Compound & Space group & Method & Volume of the unit cell [Å³] & Number of atoms in the cell & Volume per atom [Å³] \\
\hline
Nb₃Sb₂Te₅ & I-43m, #217 & r2SCAN & 968.0 & 40 & 24.20 \\